First-principles data

compound; space group; system; method; remark; result
BiTa(P2O7)2; P21/c; -; r2SCAN; -; "avg. Bader charge (Bi) 2.27 e; avg. Bader charge (Ta) 3.19 e; avg. Bader charge (P) 3.92 e; avg. Bader charge (O) -1.51 e"
Zr3TiN4; R-3m; (0001) surface, ending in half a plane of Ti over N; r2SCAN; -; workfunction 3.6 eV
Mg2SnGeN4; Pmn21; -; G₀W₀@r²SCAN (with r²SCAN's spin-orbit coupling added); -; "calculated smallest direct gap from G0W0 with spin-orbit coupling 3.09 eV; calculated Eg,dir − Eg (G0W0+SOC) 0.00 eV"
KPrF4; Pnma; -; r2SCAN; 4f levels left out; "hull distance 0.0 meV/atom; D_calc 4.61 g cm⁻³"
CaZn2GaSi; I-4m2; -; SevenNet-0 (machine-learned potential); -; formation energy per atom -0.3 eV per atom
SrSiN2; P21/c; (100) surface; r2SCAN; on (100), next to N and Sr; "energy barrier for dissociating gaseous H₂ on the surface (r²SCAN) 0.04 eV; H₂ dissociation barrier relative to the adsorbed molecule at the r2SCAN level 0.13 eV; TS energy for H₂ bond scission calculated with the r2SCAN meta-GGA 0.04 eV; adsorption energy ΔE_ads of H₂ dissociated into neighboring fragments, calculated with r2SCAN -0.27 eV"
Hf₂IrGe; P2₁/m, No. 11; -; r2SCAN; -; "colour parameter L* 74; redness (a*) 1; CIELAB b* 4; CIELAB chroma C* 4"
MoN; P63/mmc; neutral Mo vacancy (site 1 of 2), 32-atom cell, N-rich; PBEsol; -; formation enthalpy 0.2 eV
Rb₂NaTlCl₄; P2/m, No. 10; -; r²SCAN+rVV10; -; "hull distance 47 meV/atom; cohesive energy 3.23 eV per atom; D_calc 3.61 g cm⁻³; formation energy with SOC -1.913 eV per atom"
Ba3AsN; C2/m; -; r²SCAN + spin-orbit coupling; -; S_undoped(900 K) -102 μV K⁻¹
interface of Al₀.₇₅In₀.₂₅N with In₀.₁₂₅Al₀.₂₅Ga₀.₆₂₅N, coherently strained to (0001)-oriented GaN; -; -; HSE06 + spin-orbit coupling; -; "CBO (In0.125Al0.25Ga0.625N − Al0.75In0.25N) -0.201 eV; calculated band gap Eg of Al0.75In0.25N 3.569 eV; calculated band gap Eg of In₀.₁₂₅Al₀.₂₅Ga₀.₆₂₅N 3.202 eV"
Na₂Pd₃S₄; Fddd, No. 70; -; r2SCAN; -; "Vzz at the Na nucleus 0.33 ×10²¹ V/m²; electric field gradient asymmetry η at the sodium nucleus 0.97; Na quadrupolar coupling constant CQ (absolute value) 0.823 MHz; frequency of the uppermost Na NQR line 0.472 MHz; Vzz at the S nucleus -2.54 ×10²¹ V/m²; electric field gradient asymmetry η at the sulfur nucleus 0.64"
FeGaCl₆; Cm, No. 8; -; r²SCAN+U+rVV10; -; magnetization M 0.0 Bohr magnetons per atom
YMg₄Cu₂; P4₂/mnm, No. 136; -; r2SCAN; -; "electron occupation of the 4d subshell per yttrium atom 2.5; EF-referenced center of mass of the occupied Y 4d partial DOS -1.63 eV; electron occupation of the 3d subshell per copper atom 9.8; EF-referenced center of mass of the occupied Cu 3d partial DOS -3.17 eV"
ZnTe; F-43m; vacancy of Te next to a vacancy of Zn; HSE06; v_Te can rearrange into a lower defect; "pairing energy ((V_Te–V_Zn)⁰ from V_Te⁺² + V_Zn⁻², positive means attraction) 1.78 eV; pairing energy ((V_Te–V_Zn)⁻² from V_Te⁰ + V_Zn⁻², positive means attraction) 0.74 eV"
Zr₂TiNi₂Pd₂As₄; Pm, No. 6; -; r2SCAN; -; elastic tensor component C46 0.1 GPa